MACE-MPA-0 (machine-learned potential) predicts that Fe5Ga (space group Cmmm) has a volume of the unit cell (12 atoms) of 146.0 Å³.

PBEsol gives CuCdGe2As4 (space group I-4) a unit-cell volume (Z = 2) of 368.5 Å³ and a volume per atom of 23.03 Å³.

r2SCAN gives Al₂Co₃Zr (space group P4/mmm) a unit cell volume of 76.52 Å³, a number of atoms in the cell of 6 and a volume per atom of 12.75 Å³.

rVV10 gives AlIn₃AsSb₃ (space group Amm2) a volume of the unit cell of 537.8 Å³ and a number of formula units Z of 2.

LDA gives In₃Ga₂ScN₆ (space group C2/m) a volume of the conventional unit cell (24 atoms) of 264.0 Å³ and a volume per atom of 11.00 Å³.

r2SCAN predicts that Ni15CuSn4 (space group P4/mmm) has a unit cell volume of 243.8 Å³ and a number of formula units Z of 1.

r2SCAN predicts that MgThSbN (space group P4/nmm) has a conventional cell volume (8 atoms) of 179.7 Å³ and a volume per atom of 22.46 Å³.

r2SCAN gives In₆Co₄Sr (space group Fmm2) a unit cell volume (Z = 4) of 904.2 Å³ and a volume per atom of 20.55 Å³.

r2SCAN gives Al₃YN₄ (space group Cmc2₁) a cell volume V of 1838 Å³, a number of formula units Z of 20 and a volume per atom of 11.49 Å³.

LDA gives rutile tin dioxide a unit-cell volume of 73.14 Å³ and a number of formula units Z of 2.

PBEsol gives ScCsS₂ (space group P6₃/mmc) a unit cell volume of 198.4 Å³ and a number of formula units Z of 2.

PBEsol predicts that Sn₆CuPd (space group R-3) has a unit-cell volume (hexagonal axes, 24 atoms) of 559.4 Å³ and a volume per atom of 23.31 Å³.

EAM (force field) gives TiTa (space group R-3m) a volume of the conventional unit cell (hexagonal axes, 6 atoms) of 106.5 Å³ and a volume per atom of 17.74 Å³.

r²SCAN+SOC gives Cs3RbF8 (space group Immm) a unit cell volume of 490.4 Å³, a number of formula units Z of 2 and a volume per atom of 20.43 Å³.

r2SCAN gives Sc6BiSb2Se3 (space group C2/m) a cell volume of 554.1 Å³, a number of atoms in the cell of 24 and a volume per atom of 23.09 Å³.

PBEsol predicts that Lu (space group P63/mmc) has a volume of the conventional unit cell (2 atoms) of 55.05 Å³.